| formula | space group | theory | result |
|---|---|---|---|
| TiPN3 | C2/c | r2SCAN | cell volume 392.8 Å³; number of formula units Z 8 |
| ordered CdSe0.5S0.5 | Cmmm, no. 65 | GAM | cell volume 489.6 Å³; number of atoms in the cell 16; volume per atom 30.60 Å³ |